Simulation summary

Formula; Symmetry; Method; Width of the photon-energy range with hyperbolic dispersion [eV]; Mean imaginary part of the interband dielectric function from 800 to 2500 nm
LaNi; Pnma; r2SCAN; 0.00; 38